Computed values

Calculations on the Se_Sn defect in SnSiSe3 (P21/c, monoclinic) (at the allowed chemical potentials that minimize its formation energy) with r²SCAN+rVV10 with HSE06 band edges (remark: further charges may be stable) yield a defect formation energy ΔHD,q (q = +2, EF = EV) of 1.38 eV, a defect formation energy ΔHD,q (q = +1, EF = EV) of 1.62 eV, a defect formation energy ΔHD,q (q = 0, EF = EV) of 1.69 eV and a defect formation energy ΔHD,q (q = -2, EF = EV) of 3.51 eV.
Calculations on Se vacancy in spinel MgSc2Se4 (Fd-3m) (in the growth that favours it most) with r²SCAN with HSE06 band edges (remark: further charges may be stable) yield a defect formation energy ΔHD,q (q = +2, EF = EV) of -1.41 eV and a defect formation energy ΔHD,q (q = 0, EF = EV) of 2.27 eV.
With r²SCAN with HSE06 band edges, we obtain for Ho on Lu's site in Lu2Si2O7 (C2/m) (in the growth that favours it most) a defect formation energy ΔHD,q (q = 0, EF = EV) of 0.03 eV.
Calculations on the S_Sb defect in La3SbS6 (Cmc21, orthorhombic) (at the allowed chemical potentials that minimize its formation energy) with r²SCAN+rVV10 with HSE06 band edges (remark: further charges may be stable) yield a defect formation energy ΔHD,q (q = +1, EF = EV) of 2.06 eV, a defect formation energy ΔHD,q (q = 0, EF = EV) of 1.79 eV and a defect formation energy ΔHD,q (q = -1, EF = EV) of 2.50 eV.
Calculations on the Va_Ca defect in Ca2Bi2Se5 (P-3m1, trigonal) (at the allowed chemical potentials that minimize its formation energy) with r²SCAN+rVV10 with HSE06 band edges yield a defect formation energy ΔHD,q (q = 0, EF = EV) of 1.30 eV, a defect formation energy ΔHD,q (q = -1, EF = EV) of 1.31 eV and a defect formation energy ΔHD,q (q = -2, EF = EV) of 1.36 eV.
Calculations on the Va_F defect in BaZr2F10 (C2/c, monoclinic) (8f position, fractional coordinates 0.15, 0.21, 0.07, synthesis conditions most favouring the defect) with r²SCAN with HSE06 band edges yield a defect formation energy ΔHD,q (q = +1, EF = EV) of -6.23 eV and a defect formation energy ΔHD,q (q = -1, EF = EV) of 8.74 eV.
With r²SCAN+rVV10 with HSE06 band edges, we obtain for the Ba_K defect in K8At5Br3 (R-3m, rhombohedral) (growth environment most conducive to this defect, lattice site 6c (0, 0, 0.26)) a defect formation energy ΔHD,q (q = +1, EF = EV) of -3.37 eV and a defect formation energy ΔHD,q (q = 0, EF = EV) of 0.49 eV.
With r²SCAN with HSE06 band edges, we obtain for the Pr_Ca defect in CNAS (Ca3Al3NbSi2O14) (at the allowed chemical potentials that minimize its formation energy) (remark: further charges may be stable) a defect formation energy ΔHD,q (q = +1, EF = EV) of -3.84 eV.
Calculations on the S_Hg defect in ordered Mg0.8Hg0.2S (R3m, rhombohedral) (at the allowed chemical potentials that minimize its formation energy) with r²SCAN with HSE06 band edges (remark: further charges may be stable) yield a defect formation energy ΔHD,q (q = +3, EF = EV) of 1.65 eV, a defect formation energy ΔHD,q (q = +2, EF = EV) of 0.91 eV, a defect formation energy ΔHD,q (q = +1, EF = EV) of 1.04 eV, a defect formation energy ΔHD,q (q = 0, EF = EV) of 1.70 eV, a defect formation energy ΔHD,q (q = -1, EF = EV) of 3.24 eV and a defect formation energy ΔHD,q (q = -2, EF = EV) of 4.73 eV.
With r²SCAN with HSE06 band edges, we obtain for Cl on O's site in α-ZnP2O6 (C2/c) (site 8f at 0.15 0.26 0.19, in the growth that favours it most) a defect formation energy ΔHD,q (q = +1, EF = EV) of -1.91 eV, a defect formation energy ΔHD,q (q = 0, EF = EV) of 3.15 eV and a defect formation energy ΔHD,q (q = -1, EF = EV) of 7.73 eV.
With r²SCAN with HSE06 band edges, we obtain for the Zr_Y defect in Y3O4Br (Cmcm, orthorhombic) (growth environment most conducive to this defect, lattice site 4c (0, 0.38, 0.25)) (remark: further charges may be stable) a defect formation energy ΔHD,q (q = +1, EF = EV) of -4.12 eV and a defect formation energy ΔHD,q (q = -1, EF = EV) of 7.04 eV.
With r²SCAN with HSE06 band edges, we obtain for the Al_Mg defect in Ba2MgGa2P4 (C2/m, monoclinic) (at the allowed chemical potentials that minimize its formation energy) a defect formation energy ΔHD,q (q = +1, EF = EV) of -0.01 eV and a defect formation energy ΔHD,q (q = 0, EF = EV) of 0.90 eV.
With r²SCAN+rVV10 with HSE06 band edges, we obtain for the Va_In defect in ordered InAs0.5P0.5 (P-4m2, tetragonal) (at the allowed chemical potentials that minimize its formation energy) (remark: further charges may be stable) a defect formation energy ΔHD,q (q = +1, EF = EV) of 1.94 eV, a defect formation energy ΔHD,q (q = -1, EF = EV) of 4.00 eV, a defect formation energy ΔHD,q (q = -2, EF = EV) of 4.41 eV and a defect formation energy ΔHD,q (q = -3, EF = EV) of 5.12 eV.
Calculations on the Va_N defect in Ca3BN3 (P4/mmm, tetragonal) (growth environment most conducive to this defect, lattice site 1c (0.5, 0.5, 0)) with r²SCAN with HSE06 band edges (remark: further charges may be stable) yield a defect formation energy ΔHD,q (q = +2, EF = EV) of -1.77 eV, a defect formation energy ΔHD,q (q = +1, EF = EV) of -0.89 eV and a defect formation energy ΔHD,q (q = 0, EF = EV) of 0.41 eV.
Calculations on the Va_Na defect in NaCdAs (Pnma, orthorhombic) (at the allowed chemical potentials that minimize its formation energy) with r²SCAN with HSE06 band edges yield a defect formation energy ΔHD,q (q = 0, EF = EV) of 0.64 eV and a defect formation energy ΔHD,q (q = -1, EF = EV) of 0.66 eV.
With r²SCAN with HSE06 band edges, we obtain for the Si_Al defect in aluminum arsenide (at the allowed chemical potentials that minimize its formation energy) (remark: further charges may be stable) a defect formation energy ΔHD,q (q = +1, EF = EV) of -0.72 eV and a defect formation energy ΔHD,q (q = -1, EF = EV) of 3.56 eV.